hybrid DFT (HSE06) predicts that CdHgTe2 (11-20) in P3m1 (4.6 Å film) has a calculated energy gap of 2.6 eV.
r²SCAN with HSE06's shift gives a-Ge34Te30S36 (at.%) (remark: a learned potential made the glass; this method failed a lab check: Tauc gap, between like materials) a calculated optical band gap (Tauc) of 0.941 eV.
r²SCAN+rVV10 predicts that GaP3Y2 in I4/mmm has a density of 4.41 g/cm^3, a signed distance to the hull of all other phases (positive above) of 339 meV atom⁻¹, a cohesive energy of 4.82 eV atom⁻¹ and a N(E_F) of 0.29 per eV per atom.
DFT (r2SCAN) predicts that Ce3LaN4 in Cmmm has a calculated energy gap of 0.0 eV.
DFT (r2SCAN) gives sarcopside-type magnesium orthophosphate (at 300 K) a cutoff frequency for 50% of the phonon heat transport of 84 cm-1 and a cutoff frequency for 90% of the phonon heat transport of 195 cm-1.
r²SCAN and r²SCAN+rVV10 gives ScSbSe3 in R3m (remark: signs depend on the cell's orientation) an electrooptic constant r33 of 18.7 pm/V, an electrooptic constant r22 of -13.6 pm/V, an electrooptic constant r51 of -9.44 pm/V and an electrooptic constant r13 of -0.87 pm/V.
AM05 gives Zr-site Ta in Bi2Hf3VZr3 in P31m (1 in 9) (remark: doubtful: the cells may differ in a second way, such as a distortion that only some of them made, so their differences needn't come from the stated change) an average DOS within approximately ±0.4 eV of the Fermi level of 0.809 states/eV per atom.
r²SCAN with HSE06 band edges gives interstitial H in Mg2Ti3O8 in P63mc (in the growth that favours it most) (remark: further charges may be stable) a formation energy with the Fermi level at midgap of -0.78 eV.
DFT (r2SCAN) gives CuFO3Ta in P-1 (at 600 K) a κ_ph ∥ a of 4.8 W/mK, a κ_L along b of 2.9 W/mK and a c-axis phonon thermal conductivity k_ph of 4.3 W/mK.
HSE06 + SOC gives GeP2S6 in R3 an intrinsic σ/τ at 900 K of 0.00021 ×10¹⁸ per Ω m s.
DFT (r2SCAN) predicts that the 193Ir Mössbauer resonance in Al4IrPd3 in R3 has an Ir isomer shift relative to Ir metal of -0.27 mm/s.
DFT (r2SCAN) predicts that CoCr2Ir5 in Amm2 has an enthalpy of formation of -0.2 eV atom⁻¹.
DFT (r2SCAN) gives hexagonal iron monostannide a density of 7.91 g/cm^3, a signed distance to the hull of all other phases (positive above) of 72 meV atom⁻¹, a cohesive energy of 3.87 eV atom⁻¹ and a N(E_F) of 0.45 per eV per atom.
r²SCAN+rVV10 gives F6Hg3Os in C2/m an intraband plasma frequency of 5.58 eV, a root mean square (RMS) electron velocity on the Fermi surface of 15.4 ×10⁵ m/s, a resistivity–mean free path product (ρλ) of 24.4 ×10⁻¹⁶ Ω m², a maximum plasma frequency of 6.88 eV and a ρλ product along the best axis of 16.0 ×10⁻¹⁶ Ω m².
HSEsol predicts that Si-site Ge in Mg2N4SiSn in I-42m (1 in 5) has a calculated largest energy gap near the Fermi level of 2.585 eV and a calculated E_LUMO − E_HOMO of 2.585 eV.
r²SCAN+rVV10 gives BaCu2Te2 in I4/mmm a number of electrons in occupied 5p states per Ba atom of 6.0, a centroid of the occupied Ba 5p PDOS (E_VBM = 0) of -14.30 eV, a number of electrons in occupied 3d states per Cu atom of 9.9, a centroid of the occupied Cu 3d PDOS (E_VBM = 0) of -2.52 eV, a number of electrons in occupied 5s states per Te atom of 1.8 and a centroid of the occupied Te 5s PDOS (E_VBM = 0) of -11.78 eV.